Q: What does r2SCAN with HSE06 band edges give for Si_B in B3O9RbZn4 (P2/c, monoclinic) (Wyckoff position 4g (0.19, 0.15, 0.95), chemical potential limit giving the lowest defect formation energy) (remark: further charges may be stable)?
A: The ΔH_f (E_F = E_VBM + E_g/2) is 0.57 eV.

Q: What does r2SCAN+rVV10 give for Cu2PaRa2Se5 (C2/m, monoclinic)?
A: The electric field gradient (EFG) V_zz at radium nuclei is -12.5 ×10²¹ V/m², the EFG asymmetry parameter η at the Ra site is 0.26, the electric field gradient (EFG) V_zz at copper nuclei is 1.90 ×10²¹ V/m², the EFG asymmetry parameter η at the Cu site is 0.20, the absolute value of eQV_zz/h at the copper nucleus is 10.1 MHz and the highest nuclear quadrupole resonance frequency of copper is 5.09 MHz.

Task: estimate the r2SCAN+rVV10, corrected for spin-orbit coupling result for Ba2O11Te2V2 (P21/m, monoclinic).
Answer: formation enthalpy -2.38 eV per atom

Task: estimate the diffusion Monte Carlo on cohesion (with LDA's fixed nodes) result for Ba4BrHN2 (R-3m, rhombohedral).
Answer: cohesive energy E_coh from diffusion quantum Monte Carlo 3.71 eV per atom

Task: estimate the r²SCAN result for Au3Ba2Ga (Fmmm, orthorhombic).
Answer: 4p orbital population per Ga atom (occupied states) 2.6 and centroid of the occupied Ga 4p PDOS (E_F = 0) -2.32 eV

Task: estimate the r²SCAN result for Sr2CaPtO6 (P21/c).
Answer: electric field gradient (EFG) V_zz at strontium nuclei -4.16 ×10²¹ V/m², EFG asymmetry parameter η at the Sr site 0.39, absolute value of eQV_zz/h at the strontium nucleus 30.7 MHz, highest nuclear quadrupole resonance frequency of strontium 5.05 MHz, electric field gradient (EFG) V_zz at calcium nuclei -0.39 ×10²¹ V/m² and EFG asymmetry parameter η at the Ca site 0.83

Task: estimate the r²SCAN result for OP3S4Y8 (R-3m, rhombohedral).
Answer: reflectivity for light of wavelength 450 nm 16 %, reflectivity for light of wavelength 550 nm 8 %, reflectivity for light of wavelength 633 nm 51 % and reflectivity for light of wavelength 650 nm 57 %

Task: estimate the r²SCAN result for Ba6W2ON6 (R-3).
Answer: electron effective mass for density of states calculations 3.3 mₑ, effective density of states at the conduction band edge at room temperature 1.5e+20 cm⁻³, CB1–CB2 separation 0.86 eV, hole effective mass 1.8 mₑ, m_dh* 2.2 mₑ and hole effective density of states (Nv) at room temperature 8e+19 cm⁻³

Q: What does r²SCAN give for Na4CaCl6 (Cmcm)?
A: The electron effective mass along the a axis is 0.61 mₑ, the electron effective mass along b is 1.7 mₑ and the conduction-band effective mass along c is 40 mₑ.

Task: estimate the HSE06 result for PbNd6O4(PO4)4 (P-1) (remark: 4f levels left out).
Answer: calculated E_g 5.55 eV

Q: What does r2SCAN+rVV10 with HSE06 band edges give for the Pd(100) [Fm-3m]/BaGeO3(001) [P212121] interface, lattice match 2 (remark: this method failed a lab check: a barrier's change between two metals on one substrate)?
A: The barrier height Φ_Bn is 2.21 eV and the barrier height Φ_Bp is 3.30 eV.

Q: What does r2SCAN+rVV10 give for BaSrCuZn (R3m)?
A: The interband part of Im ε(ω) at a photon energy of 3 eV is 2.6 and the interband part of Im ε(ω) at a photon energy of 5 eV is 2.2.